Computed values

| formula | symmetry | system | functional | calculated E_gap [eV] |
|---|---|---|---|---|
| MgAl2O4 spinel | Fd-3m | ε_biax = -4.5% in the (001) plane | PBE0@PBE | 8.14 |